First-principles data

r²SCAN+rVV10 and r²SCAN predicts that Mg₂HgSe₃ [Cc, #9] has a main Raman peak position of 53 cm^-1, a percent area of the most intense Raman band of 33, an absolute Raman efficiency of the dominant peak of 500 ×10⁻⁹ per cm per sr, a sum of the scattering efficiencies of all Raman lines of 1500 ×10⁻⁹ per cm per sr and an isotropic average of the electronic dielectric tensor of 5.60. DFT-r2SCAN gives huntite-type YGa₃(BO₃)₄ an avg. on-site spring constant k of Y of 197 N/m, an avg. on-site spring constant k of Ga of 286 N/m, an avg. on-site spring constant k of B of 629 N/m and an avg. on-site spring constant k of O of 359 N/m.